Computed values

Task: estimate the Boltzmann equation in r2SCAN+rVV10, with Nb's mass set to 180.9 result for Nb2Te9 [P-1] (temperature: 300, mass of: Nb, mass: 180.9).
Answer: relative coherence contribution to the lattice thermal conductivity at room temperature (BTE, r2SCAN, one element's mass changed) 8.82 %, r2SCAN BTE 4ph share of heat-carrying phonon scattering at room temperature with mass substitution on one element 16.8 %, phonon mean free path at 50% cumulative lattice thermal conductivity at room temperature (BTE, r2SCAN, one element's mass changed) 18.7 nm, BTE-calculated LTC along the a axis at room temperature using r2SCAN with one element assigned a different mass 0.88 W m⁻¹ K⁻¹, b-axis lattice thermal conductivity at room temperature (BTE, r2SCAN) with the atomic mass of one element changed 0.63 W m⁻¹ K⁻¹ and κph ∥ c (300 K, phonon BTE, DFT-r2SCAN, modified mass for one element) 0.64 W m⁻¹ K⁻¹